Calculated properties

## trigonal EuCrPoO₆ (P3̄1c, no. 163)
r²SCAN results
Vzz(O): 10.1 ×10²¹ V/m²
asymmetry parameter η of the O EFG tensor: 0.70
O quadrupolar coupling magnitude: 6.28 MHz
highest-frequency O NQR line: 1.75 MHz

## scheelite LiYF₄, p-type transport
r2SCAN + spin-orbit coupling results
remark: The holes are so heavy that they may hop rather than move in bands, which the calculation assumes
thermoelectric power (TEP) at 600 K with doping of 1e+18 per cubic centimetre: 912 μV K⁻¹
thermoelectric power (TEP) at 600 K with doping of 1e+19 per cubic centimetre: 714 μV K⁻¹
thermoelectric power (TEP) at 600 K with doping of 1e+20 per cubic centimetre: 515 μV K⁻¹
thermoelectric power (TEP) at 600 K with doping of 1e+21 per cubic centimetre: 316 μV K⁻¹

## rhombohedral Pt₃Cu₄ (R3m, no. 160), on the lattice of Ni3Cu4
PBEsol results
mean density of states in a window of roughly ±0.2 eV centred on EF: 0.357 states/eV per atom

## Zr4ZnIn (C2/m)
r²SCAN results
absorptive part of the interband relative permittivity at 3 eV: 19
absorptive part of the interband relative permittivity at 5 eV: 7.6

## monoclinic Zr₂Au₆In (C2/m, no. 12)
r²SCAN results
shortest Au–Au distance: 2.86 Å
nearest-neighbour Au–In distance: 2.89 Å
nearest-neighbour Zr–Au distance: 2.90 Å

## Cu6TaNbTe8 (P-4m2)
r²SCAN results
net magnetic moment μ: 0.00 μ_B/atom

## orthorhombic C₁₀H₁₀BCl₂F₄Mo (Pmmn, no. 59)
HSE06 results
calculated E_gap: 2.71 eV

## rhombohedral Ca₃EuBr₈ (R3̄m, no. 166)
r2SCAN+rVV10 results
calculated smallest direct band-gap energy Eg,dir: 1.03 eV

## rhombohedral Sn₂Ge₃SiN₈ (R3m, no. 160), neutral missing Sn atom (V_Sn) (6-fold site), 28-atom cell, from the pure elements
r2SCAN+D3(BJ) results
ΔEf: 6.94 eV

## orthorhombic Sc₂HfRh₃Si₃ (Amm2, no. 38)
r²SCAN results
ε′(633 nm): 5.1
imaginary part of the relative permittivity at 633 nm: 16

## tetragonal IrO₂(100)/orthorhombic KNbO₃(010) interface
r2SCAN+rVV10 results
shortest interfacial contact distance: 1.96 Å
interface dipole: 1.48 eV

## non-crystalline (HfO₂)₀.₆₇₅(Al₂O₃)₀.₁₈₃(TiO₂)₀.₀₇₁(ZrO₂)₀.₀₇₁
r2SCAN+rVV10 results
remark: a learned potential made the glass; this method failed its lab check; its conductivities tend to be low
harmonic (Allen-Feldman) thermal conductivity at 100 K: 0.382 W m-1 K-1
harmonic (Allen-Feldman) thermal conductivity at 150 K: 0.553 W m-1 K-1
harmonic (Allen-Feldman) thermal conductivity at 200 K: 0.687 W m-1 K-1
harmonic (Allen-Feldman) thermal conductivity at 250 K: 0.788 W m-1 K-1
harmonic (Allen-Feldman) thermal conductivity at 400 K: 0.957 W m-1 K-1
harmonic (Allen-Feldman) thermal conductivity at 500 K: 1.01 W m-1 K-1